Calculated properties

ScIn2S4 [Imma]
functional: r²SCAN
unit cell volume (28 atoms): 653.5 Å³

PbSiO3 [P212121]
functional: GGA-PBE
unit-cell volume (20 atoms): 333.2 Å³

CdAl3PbAs5 [R3m]
functional: r²SCAN
cell volume (hexagonal axes): 769.5 Å³
number of formula units Z: 3

Co₂MnNiB₂ [Fmm2]
functional: SevenNet-0 (machine-learned potential)
conventional cell volume: 212.3 Å³
number of formula units Z: 4

perovskite KMgF<sub>3</sub>
functional: r2SCAN+D3(BJ)
unit cell volume (5 atoms): 62.32 Å³

KHgAs [P6<sub>3</sub>mc]
functional: PET-OMat-S (machine-learned potential)
unit cell volume (Z = 2): 207.7 Å³

LaFe4Cm3O12 [Pm]
functional: r2SCAN+U
unit-cell volume (20 atoms): 239.0 Å³

KInGe<sub>2</sub>O<sub>6</sub> [C2/c]
functional: HSE
cell volume V: 540.3 Å³
number of formula units Z: 4

Sr<sub>2</sub>TiPd<sub>3</sub>Sb<sub>4</sub> [P-4m2]
functional: r²SCAN
unit cell volume: 238.5 Å³
number of formula units Z: 1

VCr<sub>3</sub>Mn [Cmmm]
functional: r²SCAN
unit cell volume: 262.4 Å³
number of atoms in the cell: 20

RbFeF<sub>4</sub> [Pmmn]
functional: PBE+U
unit-cell volume (24 atoms): 389.5 Å³
volume per atom: 16.23 Å³

Au
functional: WC
cell volume V (4 atoms): 69.63 Å³

EuAs₂O₄I [P4/mmm]
functional: HSE
cell volume V: 124.9 Å³
number of formula units Z: 1

HfTi<sub>4</sub>NbN<sub>6</sub> [P4/mmm]
functional: r²SCAN
unit cell volume (12 atoms): 121.6 Å³
volume per atom: 10.14 Å³

Ru<sub>7</sub>Ir [P-6m2]
functional: PET-OMAD-S (machine-learned potential)
unit cell volume (8 atoms): 107.2 Å³

SrPd<sub>2</sub>As<sub>2</sub> [I4/mmm]
functional: GGA-PBEsol
conventional cell volume (10 atoms): 194.4 Å³

AlPaMoO7 [R3m]
functional: r²SCAN
cell volume (hexagonal axes, Z = 3): 671.4 Å³
volume per atom: 22.38 Å³

Nb₂MoCN₂ [P3m1]
functional: GGA-PBEsol
volume of the unit cell (6 atoms): 63.10 Å³

La<sub>2</sub>Hg<sub>6</sub>SiGe [Amm2]
functional: r²SCAN
cell volume V: 482.9 Å³
number of formula units Z: 2
volume per atom: 24.15 Å³

LaAuCuGa [R3m]
functional: HSE12s+SOC
volume of the unit cell (hexagonal axes): 256.4 Å³
number of formula units Z: 3

Al<sub>5</sub>Bi<sub>3</sub>Se<sub>3</sub> [Pmm2]
functional: r²SCAN
volume of the unit cell (Z = 1): 331.1 Å³
volume per atom: 30.10 Å³

rock salt MgSe [Fm-3m]
functional: GGA-PBE
cell volume: 166.8 Å³
number of formula units Z: 4
volume per atom: 20.85 Å³

CsCl-type LuHg
functional: optB88-vdW
unit cell volume: 46.23 Å³
number of formula units Z: 1
volume per atom: 23.11 Å³

K<sub>7</sub>TaO<sub>6</sub> [R3]
functional: r²SCAN
unit cell volume (hexagonal axes): 747.0 Å³
number of formula units Z: 3